{"formula": "CoNiAgAl3", "sg": "I4/mmm", "case": "I4/mmm order with 80% unlike pairs", "xc": "LDA", "remark": "doubtful: it includes the strain energy of another functional's geometry", "energy of formation [eV per atom]": -0.49}
{"formula": "Pd2Cu2Zn7", "sg": "Imm2", "xc": "r²SCAN", "colour CIELAB (L*)": 84, "colour CIELAB (a*)": 1, "colour CIELAB (b*)": 7, "colour CIELAB (C*)": 7}
{"formula": "Ta2NbWRu2", "sg": "Cmmm", "case": "+3% uniaxial strain along [001]", "xc": "r²SCAN", "density of states within about 0.2 eV of the Fermi level [states/eV per atom]": 0.617, "energy relative to the unstrained cell [meV/atom]": 10.68, "uniaxial stress, positive in tension [GPa]": 7.097}
{"formula": "Co1 Cu1 O8 Pu2", "sg": "Cmmm", "xc": "r²SCAN+U", "remark": "One compound that might be among its lowest competing phases, Cu5Co19O32 (structure by analogy, space group R3m, with 56 atoms in its primitive cell), went uncalculated, so the energy above the hull may be too low", "energy above hull [meV/atom]": 59}
{"formula": "Ac3 Al2 Cr1 O9", "sg": "P-3m1", "xc": "r²SCAN+U shifted to the HSE06 gap", "onset of direct absorption at 1 per μm [eV]": 5.44, "theoretical onset above band gap [eV]": 0.60, "onset of direct absorption at 10 per μm [eV]": 6.50, "direct absorption at 589 nm [per μm]": 0.00, "efficiency of an ideal solar cell 0.5 μm thick by direct absorption [%]": 0.0}
{"formula": "Li3 O8 Pt1 Tl3", "sg": "R-3m", "xc": "r²SCAN", "energy of formation [eV per atom]": -1.17}
{"formula": "Ga2 Nb1 Zn1", "sg": "I-4m2", "xc": "r²SCAN", "permittivity at 633 nm (ε1)": 9.6, "permittivity at 633 nm (ε2)": 16}
{"formula": "B3 Ca4 O10 Y1", "sg": "Cm", "case": "300 K", "expt.": "thermal conductivity = 2.6 W/(m K) (single crystal, along X, 293 K, along dielectric axis X)", "xc": "r²SCAN", "lattice thermal conductivity (b) [W/(m K)]": 1.5}
{"formula": "La3 Se6 Y1", "sg": "R-3", "xc": "r²SCAN+rVV10", "mean Bader basin volume (La) [Å³]": 23.2, "mean Bader basin volume (Y) [Å³]": 15.0, "mean Bader basin volume (Se) [Å³]": 39.8}
{"formula": "TlInSe2", "sg": "R-3m", "case": "temperature: 600, bands: hse06, carriers: electrons, doping: 19", "xc": "AMSET without the carriers' screening of phonons (r²SCAN's bands fitted to HSE06's, with spin-orbit coupling)", "mobility of electrons at 600 K by AMSET [cm²/(V s)]": 56, "mobility of electrons at 600 K by AMSET along the second-best axis [cm²/(V s)]": 47, "share of polar phonons in the pure crystal's scattering of electrons at 600 K [%]": 98, "rate at which polar phonons scatter electrons in the pure crystal at 600 K [per ps]": 144.9, "mobility with 10¹⁹ electrons per cm³ at 600 K by AMSET [cm²/(V s)]": 54, "conductivity with 10¹⁹ electrons per cm³ at 600 K by AMSET [S/cm]": 88}
{"formula": "Cl6 Mg1 Zr1", "sg": "P-31c", "xc": "r²SCAN+rVV10", "energy above hull [meV/atom]": 0.0, "cohesive energy [eV/atom]": 4.15, "density [g/cm³]": 2.68}
{"formula": "Ca3 Cu1 Si3", "sg": "C2/m", "xc": "r²SCAN", "mean Bader basin volume (Ca) [Å³]": 14.3, "mean Bader basin volume (Cu) [Å³]": 18.8, "mean Bader basin volume (Si) [Å³]": 29.3}
{"formula": "Mg2Pt9Sb", "sg": "P4/mmm", "xc": "r²SCAN", "volume [Å³ per atom]": 15.6}
{"formula": "C2 Ge2 Sn1 Ta5", "sg": "R3m", "xc": "optB88-vdW", "energy of formation [eV per atom]": 0.23}
{"formula": "3R-MoTe2", "case": "H interstitial (H_i)", "xc": "r²SCAN+rVV10 with HSE06 band edges", "remark": "further charges may be stable", "transition level above valence band (+1/0) [eV]": 1.21, "transition level below conduction band (+1/0) [eV]": 0.03}
{"formula": "Ba3 O6 W1", "sg": "R-3", "case": "electrons in the conduction band", "xc": "HSE06 + spin-orbit coupling", "Seebeck coefficient at 300 K (doping 1e+18 per cm³) [μV/K]": -603, "Seebeck coefficient at 300 K (doping 1e+19 per cm³) [μV/K]": -406, "Seebeck coefficient at 300 K (doping 1e+20 per cm³) [μV/K]": -215, "Seebeck coefficient at 300 K (doping 1e+21 per cm³) [μV/K]": -58}
{"formula": "As2S5", "sg": "Fdd2", "xc": "r²SCAN+rVV10", "shear modulus [GPa]": 7, "Young's modulus [GPa]": 17}
{"formula": "CaFe2O4-type SrIn2O4", "expt.": "band gap = 3.6 eV (tunnel structure)", "xc": "r²SCANh", "theoretical band gap [eV]": 3.44}
{"formula": "SrTiGeO5", "sg": "C2/c", "xc": "r²SCAN", "energy of formation [eV per atom]": -2.86}
{"formula": "LaCoRh", "sg": "Imma", "xc": "HISS", "remark": "not the ground state", "density of states within about 0.2 eV of the Fermi level [states/eV per atom]": 0.350, "spin polarisation near the Fermi level [%]": -21.14, "largest spin moment on one atom [μB]": 2.008}
{"formula": "chalcopyrite AgInSe2", "sg": "I-42d", "case": "interstitial H", "xc": "DD-RSH-CAM", "transition level above valence band (+1/0) [eV]": 1.29, "transition level below conduction band (+1/0) [eV]": 0.01}
{"formula": "HfIr6InB", "sg": "P4/mmm", "xc": "r²SCAN", "bulk modulus [GPa]": 284}
{"formula": "C34H32CoN6O6", "sg": "P-1", "xc": "r²SCAN+rVV10", "distance to the next valence band of its spin [eV]": 0.03, "distance to the valence top of the other spin [eV]": 0.26}
{"formula": "La2 Pd1 Sn8", "sg": "P4/mmm", "xc": "r²SCAN", "field gradient Vzz (La) [×10²¹ V/m²]": 1.33, "field gradient's asymmetry (La)": 0.00, "quadrupole coupling size (La) [MHz]": 6.62, "highest NQR line (La) [MHz]": 1.42}
{"formula": "C8H5KO4", "sg": "Pca2_1", "xc": "r²SCAN", "r2SCAN gap without the coupling [eV]": 3.74}
{"formula": "Ba1 F4 Zn1", "sg": "Pnma", "xc": "r²SCAN", "field gradient Vzz (Ba) [×10²¹ V/m²]": -8.40, "field gradient's asymmetry (Ba)": 0.90, "quadrupole coupling size (Ba) [MHz]": 47.9, "highest NQR line (Ba) [MHz]": 27.0, "field gradient Vzz (Zn) [×10²¹ V/m²]": -4.15, "field gradient's asymmetry (Zn)": 0.94}
{"formula": "B1 C4 Cu1 N4", "sg": "P-43m", "expt.": "density = 1.849 g/cm³ (from X-ray cell)", "xc": "r²SCAN", "density [g/cm³]": 1.90, "energy above competing phases [meV/atom]": 492, "cohesive energy [eV/atom]": 5.76}
{"formula": "Lu1 O4 Y1", "sg": "Cm", "case": "Lu monovacancy (V_Lu)", "xc": "r²SCAN with HSE06 band edges", "remark": "further charges may be stable", "unpaired electrons (charge -2)": 1, "unpaired electrons (charge -3)": 0.00}
{"formula": "Mo1 N6 Ta5", "sg": "Imm2", "xc": "LAK", "volume [Å³ per atom]": 11.6}
{"formula": "Co1 Li3 Ni2 O6", "sg": "C2/m", "xc": "r²SCAN+U", "electrons per atom (filled shells, Ni 3d)": 8.1, "band centre from the valence band top (filled shells, Ni 3d) [eV]": -3.76, "electrons per atom (filled shells, Co 3d)": 7.2, "band centre from the valence band top (filled shells, Co 3d) [eV]": -2.32, "electrons per atom (filled shells, O 2p)": 5.1, "band centre from the valence band top (filled shells, O 2p) [eV]": -3.56}
{"formula": "rhombohedral LaGaO3", "case": "Ga–La antisite pair, charge: 0", "xc": "r²SCAN", "energy to exchange two nearby atoms [eV]": 5.13}
{"formula": "Cu1 In1 Mg2 S4", "sg": "I-42m", "case": "Li substituting for Mg (Li_Mg)", "xc": "r²SCAN with HSE06 band edges", "remark": "further charges may be stable", "unpaired electrons (charge 0)": 1, "unpaired electrons (charge -1)": 0.00}